* Y2MnFeO6 (space group P2_1/c, monoclinic): PBE+U volume of the conventional unit cell (20 atoms) 231.8 Å³
* B3 AlP: PBEsol volume of the conventional unit cell 163.8 Å³, number of formula units Z 4